Crystal  Space group  Functional  λep (r2SCAN)
ThHg3  P6_3/mmc  linear response in r2SCAN  0.48